## calcium osmium phosphide CaOs2P2 in I4/mmm
r2SCAN results
energy above the ground-state hull: 0.0 meV per atom
cohesive energy (E_coh): 5.76 eV atom⁻¹
electronic DOS g(E_F): 0.26 per eV per atom
band-structure Sommerfeld coefficient γ_band: 3.05 mJ/(mol K²)
ρ: 9.87 g cm⁻³
heat of formation with spin-orbit effects included: -0.710 eV atom⁻¹

## tantala (Ta2O5) in Pbam
r2SCAN results
50 K vibrational entropy: 16.1 J/(mol K)
100 K vibrational entropy: 45.5 J/(mol K)
200 K vibrational entropy: 103.6 J/(mol K)
298 K vibrational entropy: 151.2 J/(mol K)
600 K vibrational entropy: 253.4 J/(mol K)
1000 K vibrational entropy: 337.4 J/(mol K)
lab value: Ta2O5 (phase not stated): standard entropy 34.2 cal/(mol K) (298 K)

## BaMg4Zn4 intermetallic in P4_2/nmc
r2SCAN results
energy above the ground-state hull: 53 meV per atom
cohesive energy (E_coh): 1.76 eV atom⁻¹
electronic DOS g(E_F): 0.48 per eV per atom
band-structure Sommerfeld coefficient γ_band: 10.08 mJ/(mol K²)
ρ: 4.00 g cm⁻³

## ZrPt4 intermetallic in Imma
r2SCAN results
energy above the ground-state hull: 53 meV per atom
cohesive energy (E_coh): 6.54 eV atom⁻¹
electronic DOS g(E_F): 0.57 per eV per atom
band-structure Sommerfeld coefficient γ_band: 6.70 mJ/(mol K²)
ρ: 17.7 g cm⁻³
heat of formation with spin-orbit effects included: -0.831 eV atom⁻¹